Simulation summary

| Crystal | Space group | System | Theory | Remark | Result |
|---|---|---|---|---|---|
| intermetallic Sr2Ag3In | No. 8 | - | PET-OMat-S (machine-learned potential) | without LO-TO splitting | highest Γ-point phonon frequency 133 1/cm |
| Cs2PdTeO6 | P-3m1 | - | DFT (PBEsol) | doubtful | harmonic average of the effective mass of holes over crystal directions 5.198 m0 |
| thallium lanthanum sulfide TlLaS2 | No. 166 | - | r2SCANh | - | total magnetic moment per atom 0.00 μB/atom |
| Fe6CN2 | C2/m | - | r2SCAN meta-GGA | - | average volume per atom 10.0 Å³ per atom |
| R-3m Sb(0001) on Pnma Sb2S3(100) | - | - | r2SCAN+rVV10 | this method failed a lab check: work of separation | work of interfacial separation 0.254 J/m² |
| (001)-oriented monoclinic Bi2Rh surface | - | slab thickness = 12.3 Å | HSE06 hybrid DFT | doubtful: it includes the strain energy of another functional's geometry | γ_surf 0.78 J/m² |
| CuAu-ordered Ga2AsP | P-4m2 | Mn on Ga's site | r2SCAN with HSE06 band edges | - | spectral width of the emission at room temperature (e⁻ capture, initial q = 0) 0.23 eV |
| Bi(HSeO3)(SeO3) | Cmc21 | - | r2SCAN+rVV10 | - | theoretical band gap energy E_g of the free-standing monolayer 4.27 eV; theoretical monolayer direct band gap 4.43 eV; theoretical energy gap of an isolated layer including spin–orbit effects 3.68 eV |
| TaRu3 | Pm-3m | - | PBEsol+SOC | - | median phonon energy weighted by contribution to the resistivity at 77 K 15 meV |
| Rb2KDyF6 | P21/c | - | r2SCAN meta-GGA | - | formation enthalpy -3.59 eV/atom |
| intermetallic ScZrZnAl | No. 99 | - | r2SCAN meta-GGA | - | nearest-neighbour bond length d(Sc–Zn) 2.83 Å; nearest-neighbour bond length d(Zr–Zn) 2.90 Å; nearest-neighbour bond length d(Sc–Al) 2.93 Å |
| potassium manganese oxide K3MnO3 | No. 14 | - | r2SCAN meta-GGA | - | modulus of rigidity 19 GPa; Young's modulus (Y) 50 GPa |